Calculated properties

[r2SCAN] YbIrIn5 [P4/mmm, #123]: average partial charge on ytterbium by Bader partitioning = 1.27 e, average partial charge on iridium by Bader partitioning = -1.37 e, average partial charge on indium by Bader partitioning = 0.02 e
[r2SCAN] Sr2LaBiO6 [P21/c], at 300 K: frequency ω at which the normalized cumulative κL of 100 nm grains reaches 50% = 55 1/cm, frequency ω at which the normalized cumulative κL of 100 nm grains reaches 90% = 185 1/cm
[r2SCAN] Na3NiO3 [P-1]: bulk modulus = 56 GPa
[r2SCAN] SrCa2Ir [Pnma, #62]: average Bader volume of Sr = 24.9 Å^3, average Bader volume of Ca = 19.8 Å^3, average Bader volume of Ir = 57.1 Å^3
[mBJ] MgAg2ZrSe4 [I-4], +1.2% biaxial strain in the (001) plane: calculated smallest direct gap = 2.390 eV
[r²SCAN + SOC] AgGa2AsSe2 [I-4m2] (remark: The undoped crystal's own electrons and holes change the coefficient by 10 μV/K or more up to 10¹⁹ per cm³ at 600 K and up to 10¹⁹ at 900 K, and the second set's often at heavier doping and lower temperature too. Those values, of which some even have their sign reversed, hang on the gap, and on giving electrons and holes the same relaxation time. r2SCAN usually makes a gap too narrow. HSE06 gives these bands a gap of 0.84 eV): intrinsic electrical conductivity in the a direction divided by the relaxation time at 300 K = 0.0016 ×10¹⁸ per Ω m s, intrinsic electrical conductivity in the a direction divided by the relaxation time at 600 K = 0.14 ×10¹⁸ per Ω m s, intrinsic electrical conductivity in the a direction divided by the relaxation time at 900 K = 0.80 ×10¹⁸ per Ω m s, relaxation-time-normalized electrical conductivity of the undoped crystal parallel to the c axis at 300 K = 0.00089 ×10¹⁸ per Ω m s, relaxation-time-normalized electrical conductivity of the undoped crystal parallel to the c axis at 600 K = 0.084 ×10¹⁸ per Ω m s, relaxation-time-normalized electrical conductivity of the undoped crystal parallel to the c axis at 900 K = 0.47 ×10¹⁸ per Ω m s
[r²SCAN+rVV10] C10H7BrClNO [P-1]: B/G = 1.97, longitudinal wave velocity = 3.24 km/s, transverse acoustic velocity = 1.78 km/s, average speed of sound = 1.99 km/s, θ_Debye = 264 K, κ_min = 0.75 W m-1 K-1
[r²SCAN+U] NiMnO(BO3) [Pc]: bulk modulus = 163 GPa